Ca₂AlGe₂ [P4/mbm]; DFT (r2SCAN); energy above the convex hull: 80 meV/atom; atomization energy per atom: 3.68 eV per atom; total density of states (TDOS) at EF: 0.41 per eV per atom; Sommerfeld parameter γ from the bare DOS at EF: 4.85 mJ/(mol K²); ρ: 3.76 g/cm^3
UCu₄Al₈ [I4/mmm]; DFT (r2SCAN); energy above the convex hull: 0.0 meV/atom; atomization energy per atom: 4.11 eV per atom; total density of states (TDOS) at EF: 0.26 per eV per atom; Sommerfeld parameter γ from the bare DOS at EF: 7.9 mJ/(mol K²); ρ: 6.00 g/cm^3; formation enthalpy with spin-orbit coupling: -0.281 eV per atom [measured: density 6 g/cm³ (CeMn4Al8 type, X-ray)]
W₂Rh₃B₅ [Imm2]; DFT (r2SCAN); energy above the convex hull: 61 meV/atom; atomization energy per atom: 6.67 eV per atom; total density of states (TDOS) at EF: 0.36 per eV per atom; Sommerfeld parameter γ from the bare DOS at EF: 8.4 mJ/(mol K²); ρ: 11.53 g/cm^3; formation enthalpy with spin-orbit coupling: -0.342 eV per atom
La₃TiBi₅ [P6₃/mcm]; r²SCAN+rVV10; energy above the convex hull: 0.0 meV/atom; atomization energy per atom: 4.34 eV per atom; total density of states (TDOS) at EF: 0.33 per eV per atom; Sommerfeld parameter γ from the bare DOS at EF: 7.11 mJ/(mol K²); ρ: 9.43 g/cm^3; formation enthalpy with spin-orbit coupling: -0.972 eV per atom